Simulation summary

We ran DFT (r2SCAN) on YScNi₂ in P4/mmm, tetragonal and found that its Vzz(Y) is -3.70 ×10²¹ V/m², its quadrupole asymmetry parameter for yttrium is 0.00, its Vzz(Sc) is 1.56 ×10²¹ V/m², its quadrupole asymmetry parameter for scandium is 0.00, its Sc quadrupolar coupling constant CQ (absolute value) is 8.31 MHz and its highest-frequency Sc NQR line is 1.78 MHz.

When BaIrGe₃ in I4mm, tetragonal is calculated with DFT (r2SCAN), the Vzz(Ba) is 2.14 ×10²¹ V/m², the quadrupole asymmetry parameter for barium is 0.00, the Ba quadrupolar coupling constant CQ (absolute value) is 12.2 MHz and the highest-frequency Ba NQR line is 6.11 MHz.

We ran DFT (r2SCAN) on WCo₈ in I4/mmm, tetragonal and found that its Vzz(W) is -8.17 ×10²¹ V/m² and its quadrupole asymmetry parameter for tungsten is 0.00.

We ran r2SCAN+rVV10 on GdYbSe₃ in Cmcm, orthorhombic and found that its Vzz(Gd) is -10.5 ×10²¹ V/m², its quadrupole asymmetry parameter for gadolinium is 0.86, its Gd quadrupolar coupling constant CQ (absolute value) is 323 MHz and its highest-frequency Gd NQR line is 181 MHz.

We ran DFT (r2SCAN) on Ag5Sb in C2/m and found that its Vzz(Sb) is -3.77 ×10²¹ V/m², its quadrupole asymmetry parameter for antimony is 0.06, its Sb quadrupolar coupling constant CQ (absolute value) is 49.5 MHz and its highest-frequency Sb NQR line is 14.9 MHz.

We ran DFT (r2SCAN) on MgCrB₄ in I4̄m2, tetragonal and found that its Vzz(Mg) is -0.21 ×10²¹ V/m², its quadrupole asymmetry parameter for magnesium is 0.02, its Mg quadrupolar coupling constant CQ (absolute value) is 1.01 MHz, its highest-frequency Mg NQR line is 0.302 MHz, its Vzz(Cr) is -3.25 ×10²¹ V/m² and its quadrupole asymmetry parameter for chromium is 0.74.

We ran DFT (r2SCAN) on Li₃TbBi₂ in P3̄m1, trigonal and found that its Vzz(Bi) is 1.99 ×10²¹ V/m², its quadrupole asymmetry parameter for bismuth is 0.00, its Bi quadrupolar coupling constant CQ (absolute value) is 20.3 MHz and its highest-frequency Bi NQR line is 3.38 MHz.

When chalcopyrite BeSnAs₂ is calculated with DFT (r2SCAN), the Vzz(As) is -19.9 ×10²¹ V/m², the quadrupole asymmetry parameter for arsenic is 0.45, the As quadrupolar coupling constant CQ (absolute value) is 150 MHz and the highest-frequency As NQR line is 77.3 MHz.

When CaMnCuAs₂ in I4̄m2, tetragonal is calculated with DFT (r2SCAN), the Vzz(Ca) is 0.48 ×10²¹ V/m², the quadrupole asymmetry parameter for calcium is 0.00, the Ca quadrupolar coupling constant CQ (absolute value) is 0.472 MHz, the highest-frequency Ca NQR line is 0.101 MHz, the Vzz(Mn) is 1.66 ×10²¹ V/m² and the quadrupole asymmetry parameter for manganese is 0.00.

We ran DFT (r2SCAN) on HfNiGa₂ in Cmcm, orthorhombic and found that its Vzz(Hf) is -7.84 ×10²¹ V/m², its quadrupole asymmetry parameter for hafnium is 0.08, its Hf quadrupolar coupling constant CQ (absolute value) is 639 MHz, its highest-frequency Hf NQR line is 137 MHz, its Vzz(Ni) is 3.15 ×10²¹ V/m² and its quadrupole asymmetry parameter for nickel is 0.58.

When AgMnCl₃ in R3̄, rhombohedral is calculated with r2SCAN+U, the Vzz(Ag) is 2.33 ×10²¹ V/m², the quadrupole asymmetry parameter for silver is 0.00, the Vzz(Mn) is 0.26 ×10²¹ V/m², the quadrupole asymmetry parameter for manganese is 0.00, the Mn quadrupolar coupling constant CQ (absolute value) is 2.08 MHz and the highest-frequency Mn NQR line is 0.623 MHz.

When Y₂MgFeC in P4/mmm, tetragonal is calculated with DFT (r2SCAN), the Vzz(Y) is -16.0 ×10²¹ V/m², the quadrupole asymmetry parameter for yttrium is 0.34, the Vzz(Mg) is -0.62 ×10²¹ V/m², the quadrupole asymmetry parameter for magnesium is 0.00, the Mg quadrupolar coupling constant CQ (absolute value) is 3.00 MHz and the highest-frequency Mg NQR line is 0.901 MHz.

We ran DFT (r2SCAN) on CaPdAg2 in Cmcm and found that its Vzz(Ca) is 1.99 ×10²¹ V/m², its quadrupole asymmetry parameter for calcium is 0.58, its Ca quadrupolar coupling constant CQ (absolute value) is 1.96 MHz, its highest-frequency Ca NQR line is 0.405 MHz, its Vzz(Pd) is 7.38 ×10²¹ V/m² and its quadrupole asymmetry parameter for palladium is 0.27.

When KNpTaO₆ in Imma, orthorhombic is calculated with r2SCAN+U, the Vzz(K) is -0.84 ×10²¹ V/m², the quadrupole asymmetry parameter for potassium is 0.73, the K quadrupolar coupling constant CQ (absolute value) is 1.23 MHz, the highest-frequency K NQR line is 0.668 MHz, the Vzz(Ta) is -19.8 ×10²¹ V/m² and the quadrupole asymmetry parameter for tantalum is 0.04.

When PbSnF₆ in R3̄, rhombohedral is calculated with DFT (r2SCAN), the Vzz(Pb) is -4.28 ×10²¹ V/m², the quadrupole asymmetry parameter for lead is 0.00, the Vzz(Sn) is -1.47 ×10²¹ V/m², the quadrupole asymmetry parameter for tin is 0.00, the Vzz(F) is 11.9 ×10²¹ V/m² and the quadrupole asymmetry parameter for fluorine is 0.16.

When Sr₂AgBiO₆ in P2₁/c, monoclinic is calculated with DFT (r2SCAN), the Vzz(Bi) is -40.2 ×10²¹ V/m², the quadrupole asymmetry parameter for bismuth is 0.10, the Bi quadrupolar coupling constant CQ (absolute value) is 410 MHz and the highest-frequency Bi NQR line is 68.3 MHz.